DFT-r2SCAN run on ScRh2Ge (space group Cmcm) finished: DOS at the Fermi level = 0.45 per eV per atom